DFT results

Calculations on Al<sub>2</sub>InScN<sub>4</sub> [R-3m] with r2SCAN yield a volume of the conventional unit cell (hexagonal axes) of 243.5 Å³ and a number of formula units Z of 3.

Calculations on VNbMgO<sub>2</sub>F<sub>8</sub> [Cm] with r²SCAN+D3(BJ) yield a unit cell volume (26 atoms) of 382.9 Å³.

With LDA, we obtain for β-NbNO a cell volume (Z = 4) of 124.2 Å³.

Calculations on Sc<sub>3</sub>Sb<sub>2</sub>S [P-3m1] with r2SCAN yield a unit cell volume of 136.1 Å³, a number of atoms in the cell of 6 and a volume per atom of 22.68 Å³.

Calculations on Sr<sub>4</sub>GeS<sub>5</sub> [P2<sub>1</sub>/m] with r²SCAN+rVV10 yield a unit cell volume of 552.6 Å³, a number of atoms in the cell of 20 and a volume per atom of 27.63 Å³.

With PBE, we obtain for Al<sub>3</sub>Be<sub>5</sub>B<sub>4</sub> [P-43m] a unit-cell volume (Z = 1) of 116.3 Å³ and a volume per atom of 9.690 Å³.

Calculations on rock-salt cadmium sulphide with PBEsol yield a cell volume V (Z = 4) of 158.2 Å³.

With MACE-MPA-0 (machine-learned potential), we obtain for Ta2VW3 [P4/mmm] a cell volume V (Z = 1) of 98.18 Å³.

With r2SCAN, we obtain for SnKAs [Pmn2<sub>1</sub>] a unit cell volume (Z = 2) of 193.1 Å³.

With PBEsol, we obtain for aluminum [R-3c] a unit-cell volume (hexagonal axes) of 401.2 Å³ and a number of atoms in the cell of 24.

With r2SCAN, we obtain for SnIn<sub>2</sub>S<sub>4</sub> [C2/m] a unit cell volume of 341.3 Å³, a number of formula units Z of 2 and a volume per atom of 24.38 Å³.

With GFN1-xTB (tight binding), we obtain for SnGe [R3m] a unit cell volume (hexagonal axes) of 855.2 Å³ and a number of formula units Z of 15.

Calculations on Pt<sub>3</sub>Mo [Pm-3m] with EAM (force field) yield a unit-cell volume of 61.38 Å³ and a number of formula units Z of 1.

Calculations on Hf<sub>6</sub>Ge<sub>11</sub> [P1] with r2SCAN yield a conventional cell volume (Z = 1) of 312.5 Å³.

Calculations on Ti2TaAl3 [Cmmm] with PET-OMAD-S (machine-learned potential) yield a cell volume (Z = 2) of 190.7 Å³.

With vdW-DF2, we obtain for tin monoxide [P6<sub>3</sub>mc] a unit cell volume of 180.2 Å³ and a number of formula units Z of 4.

With r2SCAN, we obtain for wurtzite GeSi a unit cell volume of 85.20 Å³ and a number of formula units Z of 2.

With PBE, we obtain for Ni<sub>2</sub>LaGe<sub>2</sub> [I4/mmm] a volume of the unit cell (10 atoms) of 179.0 Å³.

With MACE-MPA-0 (machine-learned potential), we obtain for AlGaAg<sub>2</sub>Zr<sub>2</sub> [P-6m2] a unit cell volume (6 atoms) of 111.9 Å³ and a volume per atom of 18.65 Å³.

Calculations on Ca2Zn3S4Se [I-4m2] with MACE-MPA-0+D3(BJ) (machine-learned potential) yield a unit cell volume (20 atoms) of 479.7 Å³.

With PBEsol, we obtain for NiW<sub>3</sub>MoSi<sub>7</sub> [Pmm2] a unit cell volume (12 atoms) of 179.9 Å³.

With r2SCAN, we obtain for Ga<sub>3</sub>Ti<sub>5</sub> [P6<sub>3</sub>/mcm] a cell volume (16 atoms) of 263.2 Å³.

Calculations on NbFeB [P-62m] with PBEsol yield a unit cell volume (Z = 3) of 96.66 Å³.

Calculations on NbTaTi<sub>2</sub>N<sub>4</sub> [I4/mmm] with MACE-MPA-0 (machine-learned potential) yield a unit cell volume of 163.7 Å³ and a number of formula units Z of 2.